Computed values

With r2SCAN, we obtain for monoclinic lead copper fluoride (PbCuF8) (No. 12) a formation enthalpy of -1.6 eV per atom.
Calculations on monoclinic titanium telluride (TiTe3) (No. 11) with r2SCAN+rVV10, from the optical spectrum yield an ω_p,intra of 3.62 eV.
Calculations on cubic H1 Li3 S1 (No. 221) with r2SCAN yield a total magnetic moment per atom of 0.0 μB per atom.
Calculations on trigonal rubidium strontium aluminum fluoride (RbSrAlF6) (No. 156) with HSE06 yield a calculated energy band gap of 8.9 eV.
Calculations on hexagonal La2O2S with HSE06 yield a calculated direct band gap of 4.42 eV.
With PBE0@PBE, we obtain for hexagonal WO3 (No. 191) (at 10 GPa) a calculated E_g^dir of 3.695 eV. Measurements on WO3 (P21/c) at ambient pressure find a smallest direct gap of 3.5 eV (direct optical gap, photoelectrochemical).
With r2SCAN, we obtain for the (10-11) surface plane of rhombohedral potassium palladium germanide (K2Pd3Ge) (No. 166) a surface formation energy of 0.4 J/m².
With r2SCAN, we obtain for rhombohedral thallium lutetium sulfide (TlLuS2) (No. 166) a total magnetic moment per atom of 0.0 μB per atom.